Calculated properties

With r²SCAN, we obtain for Er2Fe2Si2C [C2/m, no. 12] (remark: With all its spins parallel, the crystal lies 28 meV per spin above this order in r2SCAN, which is far less than in the model. So its spins don't follow the model, and none of these values can be relied on) a Curie–Weiss temperature excluding 4f moments of -680 K.